{"compound": "31.6Ta2O5·52.6HfO2·15.8SiO2 glass", "method": "r2SCAN+rVV10", "remark": "a learned potential made the glass", "harmonic phonon specific heat at 100 K [J/g·K]": 0.127, "harmonic phonon specific heat at 150 K [J/g·K]": 0.186, "harmonic phonon specific heat at 200 K [J/g·K]": 0.233, "harmonic phonon specific heat at 250 K [J/g·K]": 0.270, "harmonic phonon specific heat at 300 K [J/g·K]": 0.297, "harmonic phonon specific heat at 400 K [J/g·K]": 0.334}
{"compound": "Sb37S63 glass", "method": "r2SCAN+rVV10", "remark": "a learned potential made the glass", "harmonic phonon specific heat at 100 K [J/g·K]": 0.233, "harmonic phonon specific heat at 150 K [J/g·K]": 0.292, "harmonic phonon specific heat at 200 K [J/g·K]": 0.324, "harmonic phonon specific heat at 250 K [J/g·K]": 0.342, "harmonic phonon specific heat at 300 K [J/g·K]": 0.353, "harmonic phonon specific heat at 400 K [J/g·K]": 0.365}
{"compound": "glassy Co51Fe29B20", "method": "r2SCAN meta-GGA", "remark": "a learned potential made the glass", "harmonic phonon specific heat at 100 K [J/g·K]": 0.227, "harmonic phonon specific heat at 150 K [J/g·K]": 0.324, "harmonic phonon specific heat at 200 K [J/g·K]": 0.383, "harmonic phonon specific heat at 250 K [J/g·K]": 0.420, "harmonic phonon specific heat at 300 K [J/g·K]": 0.444, "harmonic phonon specific heat at 400 K [J/g·K]": 0.472}
{"compound": "37.2Y2O3·42.3ZrO2·8.8Lu2O3·11.7TiO2 glass", "method": "r2SCAN+rVV10", "remark": "a learned potential made the glass", "harmonic phonon specific heat at 100 K [J/g·K]": 0.175, "harmonic phonon specific heat at 150 K [J/g·K]": 0.269, "harmonic phonon specific heat at 200 K [J/g·K]": 0.339, "harmonic phonon specific heat at 250 K [J/g·K]": 0.389, "harmonic phonon specific heat at 300 K [J/g·K]": 0.424, "harmonic phonon specific heat at 400 K [J/g·K]": 0.467}
{"compound": "Si79N14H7 glass (at.%, mass density 2.344 g cm⁻³)", "method": "r2SCAN+rVV10", "remark": "a learned potential made the glass", "harmonic phonon specific heat at 100 K [J/g·K]": 0.280, "harmonic phonon specific heat at 150 K [J/g·K]": 0.449, "harmonic phonon specific heat at 200 K [J/g·K]": 0.580, "harmonic phonon specific heat at 250 K [J/g·K]": 0.676, "harmonic phonon specific heat at 300 K [J/g·K]": 0.746, "harmonic phonon specific heat at 400 K [J/g·K]": 0.837}
{"compound": "amorphous B48Al29P14Si9 oxide", "method": "r2SCAN+rVV10", "remark": "a learned potential made the glass", "harmonic phonon specific heat at 100 K [J/g·K]": 0.296, "harmonic phonon specific heat at 150 K [J/g·K]": 0.451, "harmonic phonon specific heat at 200 K [J/g·K]": 0.588, "harmonic phonon specific heat at 250 K [J/g·K]": 0.706, "harmonic phonon specific heat at 300 K [J/g·K]": 0.807, "harmonic phonon specific heat at 400 K [J/g·K]": 0.965}
{"compound": "an amorphous solid of 30.0% Si, 70.0% Te by atoms", "method": "r2SCAN+rVV10", "remark": "a learned potential made the glass", "harmonic phonon specific heat at 500 K [J/g·K]": 0.248, "harmonic phonon specific heat at 600 K [J/g·K]": 0.250}
{"compound": "Ga13Ge23Sb23Se41 glass", "method": "r2SCAN+rVV10", "remark": "a learned potential made the glass", "harmonic phonon specific heat at 100 K [J/g·K]": 0.206, "harmonic phonon specific heat at 150 K [J/g·K]": 0.244, "harmonic phonon specific heat at 200 K [J/g·K]": 0.262, "harmonic phonon specific heat at 250 K [J/g·K]": 0.271, "harmonic phonon specific heat at 300 K [J/g·K]": 0.276, "harmonic phonon specific heat at 400 K [J/g·K]": 0.282}
{"compound": "Ge32Sb32Se36 glass", "method": "r2SCAN+rVV10", "remark": "a learned potential made the glass", "harmonic phonon specific heat at 500 K [J/g·K]": 0.271, "harmonic phonon specific heat at 600 K [J/g·K]": 0.272}
{"compound": "Ge28Te23Se49 glass", "method": "r2SCAN+rVV10", "remark": "a learned potential made the glass", "harmonic phonon specific heat at 100 K [J/g·K]": 0.199, "harmonic phonon specific heat at 150 K [J/g·K]": 0.236, "harmonic phonon specific heat at 200 K [J/g·K]": 0.253, "harmonic phonon specific heat at 250 K [J/g·K]": 0.263, "harmonic phonon specific heat at 300 K [J/g·K]": 0.268, "harmonic phonon specific heat at 400 K [J/g·K]": 0.274}
{"compound": "glassy Ga75Co25 (at.%)", "method": "r2SCAN meta-GGA", "remark": "a learned potential made the glass", "harmonic phonon specific heat at 500 K [J/g·K]": 0.365, "harmonic phonon specific heat at 600 K [J/g·K]": 0.367}
{"compound": "glassy Ta62Cu23Ir8Pt7", "method": "r2SCAN meta-GGA", "remark": "a learned potential made the glass; some cells are partly ordered", "harmonic phonon specific heat at 500 K [J/g·K]": 0.158, "harmonic phonon specific heat at 600 K [J/g·K]": 0.158}
{"compound": "57.5TiO2·27.6SiO2·7.5La2O3·7.5Nb2O5 glass", "method": "r2SCAN+rVV10", "remark": "a learned potential made the glass", "harmonic phonon specific heat at 100 K [J/g·K]": 0.218, "harmonic phonon specific heat at 150 K [J/g·K]": 0.339, "harmonic phonon specific heat at 200 K [J/g·K]": 0.436, "harmonic phonon specific heat at 250 K [J/g·K]": 0.511, "harmonic phonon specific heat at 300 K [J/g·K]": 0.568, "harmonic phonon specific heat at 400 K [J/g·K]": 0.646}
{"compound": "82.2TiO2·11.1Nb2O5·6.7PbO glass", "method": "r2SCAN+rVV10", "remark": "a learned potential made the glass", "harmonic phonon specific heat at 500 K [J/g·K]": 0.673, "harmonic phonon specific heat at 600 K [J/g·K]": 0.698}
{"compound": "Si10B52N15H23 glass (at.%, mass density 2.345 g cm⁻³)", "method": "r2SCAN+rVV10", "remark": "a learned potential made the glass", "harmonic phonon specific heat at 100 K [J/g·K]": 0.181, "harmonic phonon specific heat at 150 K [J/g·K]": 0.378, "harmonic phonon specific heat at 200 K [J/g·K]": 0.593, "harmonic phonon specific heat at 250 K [J/g·K]": 0.804, "harmonic phonon specific heat at 300 K [J/g·K]": 0.996, "harmonic phonon specific heat at 400 K [J/g·K]": 1.31}
{"compound": "amorphous Hf75Si13Ge12 oxide", "method": "r2SCAN+rVV10", "remark": "a learned potential made the glass", "harmonic phonon specific heat at 500 K [J/g·K]": 0.367, "harmonic phonon specific heat at 600 K [J/g·K]": 0.381}
{"compound": "32.3Al2O3·25.2B2O3·31.5SiO2·11ZnO glass", "method": "r2SCAN+rVV10", "remark": "a learned potential made the glass", "harmonic phonon specific heat at 100 K [J/g·K]": 0.269, "harmonic phonon specific heat at 150 K [J/g·K]": 0.424, "harmonic phonon specific heat at 200 K [J/g·K]": 0.559, "harmonic phonon specific heat at 250 K [J/g·K]": 0.673, "harmonic phonon specific heat at 300 K [J/g·K]": 0.767, "harmonic phonon specific heat at 400 K [J/g·K]": 0.909}
{"compound": "Si21Te49Se30 glass", "method": "r2SCAN+rVV10", "remark": "a learned potential made the glass", "harmonic phonon specific heat at 100 K [J/g·K]": 0.185, "harmonic phonon specific heat at 150 K [J/g·K]": 0.216, "harmonic phonon specific heat at 200 K [J/g·K]": 0.234, "harmonic phonon specific heat at 250 K [J/g·K]": 0.245, "harmonic phonon specific heat at 300 K [J/g·K]": 0.252, "harmonic phonon specific heat at 400 K [J/g·K]": 0.259}
{"compound": "glassy Fe80.2Si8.6B11.2", "method": "r2SCAN meta-GGA", "remark": "a learned potential made the glass", "harmonic phonon specific heat at 500 K [J/g·K]": 0.490, "harmonic phonon specific heat at 600 K [J/g·K]": 0.498}
{"compound": "Sb15Se54S31 glass", "method": "r2SCAN+rVV10", "remark": "a learned potential made the glass", "harmonic phonon specific heat at 500 K [J/g·K]": 0.343, "harmonic phonon specific heat at 600 K [J/g·K]": 0.346}
{"compound": "41.8La2O3·58.2HfO2 glass", "method": "r2SCAN+rVV10", "remark": "a learned potential made the glass", "harmonic phonon specific heat at 500 K [J/g·K]": 0.341, "harmonic phonon specific heat at 600 K [J/g·K]": 0.349}
{"compound": "amorphous Fe70B25Nb5", "method": "r2SCAN meta-GGA", "remark": "a learned potential made the glass", "harmonic phonon specific heat at 100 K [J/g·K]": 0.220, "harmonic phonon specific heat at 150 K [J/g·K]": 0.322, "harmonic phonon specific heat at 200 K [J/g·K]": 0.385, "harmonic phonon specific heat at 250 K [J/g·K]": 0.426, "harmonic phonon specific heat at 300 K [J/g·K]": 0.453, "harmonic phonon specific heat at 400 K [J/g·K]": 0.486}
{"compound": "amorphous As27Sb23Se50", "method": "r2SCAN+rVV10", "remark": "a learned potential made the glass", "harmonic phonon specific heat at 500 K [J/g·K]": 0.280, "harmonic phonon specific heat at 600 K [J/g·K]": 0.281}
{"compound": "amorphous Co49Ni27Hf16Ta8", "method": "r2SCAN meta-GGA", "remark": "a learned potential made the glass", "harmonic phonon specific heat at 100 K [J/g·K]": 0.174, "harmonic phonon specific heat at 150 K [J/g·K]": 0.222, "harmonic phonon specific heat at 200 K [J/g·K]": 0.246, "harmonic phonon specific heat at 250 K [J/g·K]": 0.258, "harmonic phonon specific heat at 300 K [J/g·K]": 0.265, "harmonic phonon specific heat at 400 K [J/g·K]": 0.273}